{"compound": "ScZrMn17", "space_group": "P1, no. 1", "method": "r²SCAN", "hull distance [meV/atom]": 69, "crystal binding energy relative to isolated atoms [eV per atom]": 3.38, "D(EF) [per eV per atom]": 0.59, "Sommerfeld parameter γ from the bare DOS at EF [mJ/(mol K²)]": 26.2, "mass per unit volume [g/cc]": 6.05}
{"compound": "Hf3Co4Si4", "space_group": "Immm, no. 71", "method": "r²SCAN", "hull distance [meV/atom]": 14, "crystal binding energy relative to isolated atoms [eV per atom]": 5.89, "D(EF) [per eV per atom]": 0.44, "Sommerfeld parameter γ from the bare DOS at EF [mJ/(mol K²)]": 11.4, "mass per unit volume [g/cc]": 9.73, "formation enthalpy with spin-orbit coupling [eV per atom]": -0.739}